Q: What does r2SCAN give for Ag$_4$YZn$_2$ (space group I4/mmm, tetragonal)?
A: The unscreened Drude ħω_p is 5.50 eV, the lowest principal unscreened plasma frequency is 5.45 eV, the energy of the lowest plasmon mode is 9.78 eV, the quasi-static Q$_{LSPR}$ (−ε$_1$/ε$_2$) at 633 nm is 0.84, the solar absorptance α$_s$ (opaque) is 30 % and the visible light transmission (VLT) through a 10 nm film is 32 %.

Q: What does r2SCAN give for GeNi$_2$Rh$_2$Si (space group P4mm, tetragonal)?
A: The unscreened Drude ħω_p is 3.80 eV, the lowest principal unscreened plasma frequency is 3.60 eV, the energy of the lowest plasmon mode is 19.90 eV, the solar absorptance α$_s$ (opaque) is 48 %, the visible light transmission (VLT) through a 10 nm film is 28 % and the bandwidth of hyperbolic dispersion is 0.00 eV.

Task: estimate the r2SCAN result for AgGd$_2$ (space group I4/mmm, tetragonal).
Answer: unscreened Drude ħω_p 3.64 eV, lowest principal unscreened plasma frequency 2.64 eV, energy of the lowest plasmon mode 11.85 eV, solar absorptance α$_s$ (opaque) 45 %, visible light transmission (VLT) through a 10 nm film 27 % and bandwidth of hyperbolic dispersion 0.00 eV

Task: estimate the r2SCAN result for AuLa$_2$Pt (space group Pmc2$_1$, orthorhombic).
Answer: unscreened Drude ħω_p 3.14 eV, lowest principal unscreened plasma frequency 2.91 eV, energy of the lowest plasmon mode 11.40 eV, quasi-static Q$_{LSPR}$ (−ε$_1$/ε$_2$) at 633 nm 0.27, solar absorptance α$_s$ (opaque) 44 % and visible light transmission (VLT) through a 10 nm film 39 %

Q: What does r2SCAN give for Ir$_9$NiTi$_2$ (space group P4/mmm, tetragonal)?
A: The unscreened Drude ħω_p is 4.81 eV, the lowest principal unscreened plasma frequency is 3.80 eV, the quasi-static Q$_{LSPR}$ (−ε$_1$/ε$_2$) at 633 nm is 0.05, the solar absorptance α$_s$ (opaque) is 30 %, the visible light transmission (VLT) through a 10 nm film is 10 % and the bandwidth of hyperbolic dispersion is 0.00 eV.

Task: estimate the r2SCAN result for MgZr$_3$ (space group I4/mmm, tetragonal).
Answer: unscreened Drude ħω_p 2.30 eV, lowest principal unscreened plasma frequency 2.16 eV, energy of the lowest plasmon mode 15.34 eV, quasi-static Q$_{LSPR}$ (−ε$_1$/ε$_2$) at 633 nm 0.18, solar absorptance α$_s$ (opaque) 37 % and visible light transmission (VLT) through a 10 nm film 20 %

Q: What does r2SCAN+rVV10 give for Ca$_3$ScSe$_8$Y$_3$ (space group R-3m, rhombohedral)?
A: The unscreened Drude ħω_p is 3.18 eV, the lowest principal unscreened plasma frequency is 2.91 eV, the energy of the lowest plasmon mode is 1.41 eV, the above-plasmon transparency window width is 1.68 eV, the solar absorptance α$_s$ (opaque) is 69 % and the visible light transmission (VLT) through a 10 nm film is 88 %.

Q: What does r2SCAN give for Ca$_3$Ga$_2$Ni$_7$ (space group R-3m, rhombohedral)?
A: The unscreened Drude ħω_p is 2.98 eV, the lowest principal unscreened plasma frequency is 2.36 eV, the energy of the lowest plasmon mode is 9.74 eV, the quasi-static Q$_{LSPR}$ (−ε$_1$/ε$_2$) at 633 nm is 0.56, the solar absorptance α$_s$ (opaque) is 37 % and the visible light transmission (VLT) through a 10 nm film is 33 %.

Task: estimate the r2SCAN result for Ba$_3$CaZn$_3$ (space group Cmcm, orthorhombic).
Answer: unscreened Drude ħω_p 2.27 eV, lowest principal unscreened plasma frequency 1.88 eV, energy of the lowest plasmon mode 8.73 eV, quasi-static Q$_{LSPR}$ (−ε$_1$/ε$_2$) at 633 nm 0.95, solar absorptance α$_s$ (opaque) 36 % and visible light transmission (VLT) through a 10 nm film 45 %

Q: What does r2SCAN give for CaCuPdSr (space group Amm2, orthorhombic)?
A: The unscreened Drude ħω_p is 4.06 eV, the lowest principal unscreened plasma frequency is 3.29 eV, the energy of the lowest plasmon mode is 6.51 eV, the quasi-static Q$_{LSPR}$ (−ε$_1$/ε$_2$) at 633 nm is 0.50, the solar absorptance α$_s$ (opaque) is 44 % and the visible light transmission (VLT) through a 10 nm film is 41 %.

Task: estimate the r2SCAN result for CHf$_4$In$_2$P (space group P-3m1, trigonal).
Answer: unscreened Drude ħω_p 3.34 eV, lowest principal unscreened plasma frequency 2.39 eV, energy of the lowest plasmon mode 15.94 eV, solar absorptance α$_s$ (opaque) 47 %, visible light transmission (VLT) through a 10 nm film 25 % and bandwidth of hyperbolic dispersion 0.00 eV

Task: estimate the r2SCAN result for MgSn (space group Pmmn).
Answer: unscreened Drude ħω_p 5.33 eV, lowest principal unscreened plasma frequency 2.49 eV, energy of the lowest plasmon mode 12.82 eV, quasi-static Q$_{LSPR}$ (−ε$_1$/ε$_2$) at 633 nm 0.08, solar absorptance α$_s$ (opaque) 29 % and visible light transmission (VLT) through a 10 nm film 9 %